{"formula": "Ag10SiGe", "sg": "Imm2", "xc": "MS-B86bl", "average DOS within approximately ±0.4 eV of the Fermi level [states/eV per atom]": 0.323}
{"formula": "rock-salt TiN", "sg": "#225", "xc": "vdW-DF-cx", "average DOS within approximately ±0.4 eV of the Fermi level [states/eV per atom]": 0.406, "Hill-averaged shear modulus G_H [GPa]": 200.0, "Hill-averaged Young's modulus [GPa]": 489.8, "elastic stiffness constant C11 [GPa]": 634.7, "elastic stiffness constant C12 [GPa]": 126.5, "elastic stiffness constant C44 [GPa]": 170.4, "observed": "shear modulus 173 GPa (Brillouin scattering), Young's modulus 345 GPa, C11 625 GPa (cubic), C12 165 GPa (cubic), C44 163 GPa (cubic)"}
{"formula": "Mg3AuZn8", "sg": "#8", "case": "neutral Zn_Mg (next to 1 Au, 3 Mg and 12 Zn), 36-atom supercell", "xc": "PBEsol", "average DOS within approximately ±0.4 eV of the Fermi level [states/eV per atom]": 0.239}
{"formula": "Ge5Se7", "sg": "#12", "case": "+3% strain applied along the [100] axis", "xc": "LDA", "average DOS within approximately ±0.4 eV of the Fermi level [states/eV per atom]": 0.330}
{"formula": "Zr2Si", "sg": "#140", "case": "La_Zr, 1 in every 16 substituted", "xc": "PBEsol", "average DOS within approximately ±0.4 eV of the Fermi level [states/eV per atom]": 0.680}
{"formula": "MoSeTe", "sg": "#1", "xc": "rev-vdW-DF2", "average DOS within approximately ±0.4 eV of the Fermi level [states/eV per atom]": 0.333}
{"formula": "L12 FePd3", "sg": "Pm-3m", "case": "Rh substituting for Fe, 1 in 8", "xc": "HSE12s", "average DOS within approximately ±0.4 eV of the Fermi level [states/eV per atom]": 0.391, "spin polarisation of the electronic states near the Fermi level [%]": -37.91, "maximum local spin moment [μB]": 3.981}
{"formula": "ordered ScTe0.75Se0.25", "sg": "#65", "xc": "LDA", "average DOS within approximately ±0.4 eV of the Fermi level [states/eV per atom]": 0.653}
{"formula": "ScIrRhGa", "sg": "I-4m2", "xc": "BEEF-vdW", "average DOS within approximately ±0.4 eV of the Fermi level [states/eV per atom]": 0.285}
{"formula": "Ti6Fe5Al", "sg": "Immm", "xc": "rSCAN", "average DOS within approximately ±0.4 eV of the Fermi level [states/eV per atom]": 0.772}
{"formula": "Ta4NbVN6", "sg": "#174", "xc": "HSE06", "average DOS within approximately ±0.4 eV of the Fermi level [states/eV per atom]": 0.101}
{"formula": "PdAl2", "sg": "#225", "case": "Ca_Pd, x_Ca = 12.5%", "xc": "MGGAC", "average DOS within approximately ±0.4 eV of the Fermi level [states/eV per atom]": 0.309}
{"formula": "Sn3Se4", "case": "Ga_Sn (site 1 of 2) in a sheet, 1 in every 12 substituted", "xc": "r2SCAN", "remark": "doubtful: the cells may differ in a second way, such as a distortion that only some of them made, so their differences needn't come from the stated change", "average DOS within approximately ±0.4 eV of the Fermi level [states/eV per atom]": 0.226}
{"formula": "Cd3Zn8", "sg": "#12", "case": "at the lattice parameters of Au3Zn8", "xc": "HSE06", "average DOS within approximately ±0.4 eV of the Fermi level [states/eV per atom]": 0.267}
{"formula": "ScIn2S4", "sg": "#74", "case": "Al_In (4-fold site), 1 in every 8 substituted", "xc": "HSE06", "average DOS within approximately ±0.4 eV of the Fermi level [states/eV per atom]": 0.234}
{"formula": "ZrV5", "sg": "#10", "xc": "BEEF-vdW", "average DOS within approximately ±0.4 eV of the Fermi level [states/eV per atom]": 1.725}
{"formula": "TiCo", "sg": "#221", "case": "Ir_Co, 1 in every 16 substituted", "xc": "GAM", "average DOS within approximately ±0.4 eV of the Fermi level [states/eV per atom]": 0.959, "spin polarisation of the electronic states near the Fermi level [%]": 36.47, "total spin magnetic moment of the cell [μB]": 14.25, "maximum local spin moment [μB]": 1.208}
{"formula": "Fe7Co5Ni2", "sg": "P4/mmm", "case": "Pt substituting for Fe (site 4 of 4), 14.3% Pt", "xc": "r2SCAN+rVV10", "average DOS within approximately ±0.4 eV of the Fermi level [states/eV per atom]": 0.479, "spin polarisation of the electronic states near the Fermi level [%]": -41.87, "total spin magnetic moment of the cell [μB]": 28.75, "maximum local spin moment [μB]": 3.106}
{"formula": "SrCaMg2Ag4", "sg": "Pmm2", "xc": "HSE06", "average DOS within approximately ±0.4 eV of the Fermi level [states/eV per atom]": 0.396}
{"formula": "Co3PtPd2", "sg": "#156", "case": "Zn_Pd (site 1 of 2), x_Zn = 25%", "xc": "PBEsol", "average DOS within approximately ±0.4 eV of the Fermi level [states/eV per atom]": 1.030, "spin polarisation of the electronic states near the Fermi level [%]": -58.33, "total spin magnetic moment of the cell [μB]": 11.8, "maximum local spin moment [μB]": 1.949}
{"formula": "Y3Lu5O4", "sg": "C2", "xc": "r2SCAN", "average DOS within approximately ±0.4 eV of the Fermi level [states/eV per atom]": 0.529}
{"formula": "Ca2Cu6P5", "sg": "#139", "case": "(001) in-plane biaxial strain of -0.8%", "xc": "optB88-vdW", "average DOS within approximately ±0.4 eV of the Fermi level [states/eV per atom]": 0.205}
{"formula": "Au2SbSe", "sg": "#8", "xc": "HSE06", "average DOS within approximately ±0.4 eV of the Fermi level [states/eV per atom]": 0.323}
{"formula": "Mg5AgIn4", "sg": "P4/mmm", "case": "neutral In vacancy (site 2 of 2), 40-atom cell", "xc": "PBEsol", "average DOS within approximately ±0.4 eV of the Fermi level [states/eV per atom]": 0.367}